Computed values

- SrZn5 (space group P6/mmm): DFT-PBEsol ΔEf -0.2 eV atom⁻¹